First-principles data

At the HISS level, tetragonal manganese monoboride [No. 141] (remark: doubtful) shows a unit-cell volume (Z = 8) of 154.2 Å³.
At the PBEsol level, monoclinic SnGe₂SiO₈ [No. 5] shows a volume of the unit cell of 366.3 Å³ and a number of formula units Z of 2.
According to HSE06+D3(BJ), trigonal PtSnTiTe₆ [No. 156] has a unit cell volume (Z = 1) of 235.1 Å³.
At the PBEsol level, monoclinic Sn₂Hg₃CdSi₂P₈ [No. 5] shows a volume of the unit cell of 737.7 Å³, a number of formula units Z of 2 and a volume per atom of 23.05 Å³.
According to r²SCAN, orthorhombic Ir₂SiB [No. 62] has a unit cell volume of 199.4 Å³ and a number of atoms in the cell of 16.
According to r²SCAN, monoclinic TiY₂Sb₄F₃₀ [No. 12] has a volume of the unit cell of 1074 Å³ and a number of atoms in the cell of 74.
At the PBEsol level, MgZnPbMnO6 [R3] shows a conventional cell volume (hexagonal axes) of 325.3 Å³ and a number of atoms in the cell of 30.
According to vdW-DF2, Ta2O5 [Cmmm] has a conventional cell volume (14 atoms) of 204.4 Å³.
At the MACE-MPA-0 (machine-learned potential) level, cubic AuMoHf₂ [No. 225] shows a volume of the unit cell (16 atoms) of 293.9 Å³.
At the LDA level, trigonal ZnCd₄MgSe₆ [No. 156] shows a volume of the conventional unit cell (12 atoms) of 315.5 Å³.
At the r2SCAN+rVV10 level, monoclinic C₂₂H₁₂Cl₂ [No. 14] shows a volume of the conventional unit cell (72 atoms) of 729.4 Å³.
According to PBEsol, monoclinic Nb₂Ge₃ [No. 12] has a cell volume (10 atoms) of 162.6 Å³.
At the r²SCAN level, orthorhombic OsFe₂As₆ [No. 58] shows a unit-cell volume of 283.5 Å³, a number of formula units Z of 2 and a volume per atom of 15.75 Å³.
At the r²SCAN level, monoclinic ordered CuCNTe₀.₅S₀.₅ [No. 6] shows a unit cell volume (8 atoms) of 159.8 Å³.
At the PET-OMat-S (machine-learned potential) level, orthorhombic Ga₂In₃Sb₃As₂ [No. 44] shows a unit-cell volume of 622.6 Å³ and a number of formula units Z of 2.
According to PBEsol, tetragonal ZnK₂SiS₄ [No. 82] has a unit cell volume of 382.4 Å³ and a number of formula units Z of 2.
At the r²SCAN level, orthorhombic Na₂Te₂O₇ [No. 74] shows a unit cell volume (44 atoms) of 547.4 Å³.
At the MACE-MPA-0 (machine-learned potential) level, rhombohedral HfMnO₃ [No. 161] (remark: not the ground state) shows a volume of the unit cell (hexagonal axes) of 381.7 Å³ and a number of atoms in the cell of 30.
According to r²SCAN, orthorhombic TiZrHf₂N₄ [No. 25] has a conventional cell volume of 90.24 Å³ and a number of formula units Z of 1.
At the r²SCAN level, monoclinic Cd₄AsP₇ [No. 3] shows a cell volume of 273.4 Å³ and a number of formula units Z of 1.
According to PBEsol, tetragonal InLa₄SbS₉ [No. 92] has a cell volume V of 2902 Å³ and a number of atoms in the cell of 120.
According to WC, rhombohedral ordered HgS₀.₆Se₀.₄ [No. 166] has a unit cell volume (hexagonal axes, 30 atoms) of 651.6 Å³.
According to r²SCAN, hexagonal Ni₇B₃ [No. 186] has a unit cell volume of 178.8 Å³ and a number of formula units Z of 2.
According to r²SCAN, Li2Ba2Ca [I4/mmm] has a unit-cell volume (Z = 2) of 436.1 Å³.